## Sr3Sc(BO3)3 (space group R-3)
HSE06 results
computed least direct gap: 6.73 eV
computed band gap with spin-orbit coupling: 6.67 eV